Computed values

r2SCAN+U gives monoclinic MoYCa2O6 (C2/m, #12) a closest Mo–O contact distance of 1.93 angstrom, a closest Y–O contact distance of 2.20 angstrom and a closest Ca–O contact distance of 2.37 angstrom.
r2SCAN+rVV10 predicts that C14H20CoN8O8 (P-1) has a closest Co–O contact distance of 2.06 angstrom.
r2SCAN meta-GGA predicts that trigonal IrAcNa2H8 (P-3m1, #164) has a closest Ir–H contact distance of 1.67 angstrom, a closest Na–H contact distance of 2.28 angstrom and a closest Ac–H contact distance of 2.67 angstrom.
r2SCAN meta-GGA predicts that monoclinic Zn3CuZr (P21/m, #11) has a closest Cu–Zn contact distance of 2.46 angstrom, a Zn–Zn nearest-neighbor distance of 2.46 angstrom and a closest Zr–Zn contact distance of 2.82 angstrom.
r2SCAN meta-GGA gives rhombohedral Cr6Ta7 (R-3m, #166) a Cr–Cr nearest-neighbor distance of 2.42 angstrom, a closest Ta–Cr contact distance of 2.59 angstrom and a Ta–Ta nearest-neighbor distance of 2.62 angstrom.
r2SCAN meta-GGA gives tetragonal Fe4CeB4 (P42/n, #86) a B–B nearest-neighbor distance of 1.76 angstrom, a closest Fe–B contact distance of 2.02 angstrom and a closest Ce–B contact distance of 2.77 angstrom.
r2SCAN+rVV10 gives rhombohedral HgPbI2 (R3m, #160) a closest Pb–I contact distance of 3.23 angstrom and a closest Hg–I contact distance of 3.85 angstrom.
r2SCAN+U gives triclinic GaCu2SrF8 (P-1, #2) a closest Ga–F contact distance of 1.88 angstrom, a closest Cu–F contact distance of 1.95 angstrom and a closest Sr–F contact distance of 2.38 angstrom.
r2SCAN+U+rVV10 predicts that monoclinic MoInF6 (C2/m, #12) has a closest In–F contact distance of 2.05 angstrom and a closest Mo–F contact distance of 2.05 angstrom.
r2SCAN meta-GGA gives LaIrGa4 (Cmcm) a closest Ir–Ga contact distance of 2.43 angstrom, a Ga–Ga nearest-neighbor distance of 2.63 angstrom and a closest La–Ga contact distance of 3.02 angstrom.
r2SCAN meta-GGA gives orthorhombic NbZr (Pmmn, #59) a Nb–Nb nearest-neighbor distance of 2.66 angstrom and a closest Zr–Nb contact distance of 2.95 angstrom.
r2SCAN+rVV10 predicts that triclinic C16H12BrClO2S (P-1, #2) has a closest C–H contact distance of 1.08 angstrom, a C–C nearest-neighbor distance of 1.37 angstrom, a closest C–O contact distance of 1.37 angstrom, a closest O–S contact distance of 1.50 angstrom, a closest C–Cl contact distance of 1.74 angstrom and a closest C–Br contact distance of 1.90 angstrom.